GaBPSb [P3m1]
functional: LAK
electron effective mass m*: 0.38 m_e

AgNiSn₂ [P-3m1]
functional: MACE-MPA-0 (machine-learned potential)
softest optical mode frequency at q = 0 (negative if unstable): 86.63 cm⁻¹

La₃LuS₄ [Pm-3m]
functional: DFT-PBEsol
longitudinal sound velocity v_l (polycrystalline): 4.858 km s⁻¹
transverse elastic wave velocity in the polycrystal: 2.596 km s⁻¹
Debye temperature derived from elastic moduli: 302.8 K

InGaScAlO₆ [Cm], +3% uniaxial strain along [010]
functional: r2SCANh
computed band-gap energy: 3.90 eV